Calculated properties

| compound | space group | method | result |
|---|---|---|---|
| Y2NbVO8 | I-4m2, tetragonal | MACE-MPA-0 (machine-learned potential) | volume of the unit cell (Z = 2) 349.0 Å³ |
| SnZn4Se5 | I-4m2, tetragonal | HSE06 hybrid DFT | unit cell volume (20 atoms) 511.8 Å³; volume per atom 25.59 Å³ |
| Pb2SnHfO6 | P4/mmm, tetragonal | DFT (PBE) | cell volume (10 atoms) 141.7 Å³ |
| Cs3TiF8 | Cmcm | r2SCAN meta-GGA | unit-cell volume (48 atoms) 1030 Å³ |
| YGa3As2N2 | Pmm2, orthorhombic | DFT (PBEsol) | volume of the conventional unit cell 140.3 Å³; number of atoms in the cell 8; volume per atom 17.54 Å³ |
| BaPd5Al2 | Immm | r2SCAN meta-GGA | unit cell volume 295.8 Å³; number of formula units Z 2 |
| Ti2Ni2IrCuAl2 | P-4m2 | r2SCAN meta-GGA | unit cell volume (Z = 1) 105.8 Å³; volume per atom 13.23 Å³ |
| Ti2TaIr | P4_2/mmc, tetragonal | r2SCAN meta-GGA | volume of the unit cell 128.6 Å³; number of formula units Z 2 |
| CoNi4Si10 | C2/m, monoclinic | DFT (PBEsol) | unit cell volume (30 atoms) 385.3 Å³ |
| LaCu6As2 | P4/mmm, tetragonal | SevenNet-0 (machine-learned potential) | cell volume V 142.4 Å³; number of formula units Z 1; volume per atom 15.82 Å³ |
| TiIn2C | Pmmn | r2SCAN meta-GGA | conventional cell volume (80 atoms) 1457 Å³ |
| Zr4HfRu | P4/mmm, tetragonal | r2SCAN meta-GGA | volume of the conventional unit cell (Z = 1) 126.4 Å³ |
| PtFe2 | Fm-3m | DFT (PBEsol) | volume of the conventional unit cell 190.8 Å³; number of atoms in the cell 12; volume per atom 15.90 Å³ |
| Ti2VO2(PO4)2 | P21/c | r2SCAN+U | volume of the conventional unit cell 351.3 Å³; number of atoms in the cell 30; volume per atom 11.71 Å³ |
| Cu2SnSeS2 | Cmc2_1, orthorhombic | r2SCAN+rVV10 | unit cell volume 497.8 Å³; number of formula units Z 4 |
| Ni4GeSi3 | P2_1, monoclinic | SevenNet-l3i5 (machine-learned potential) | cell volume 190.0 Å³; number of atoms in the cell 16 |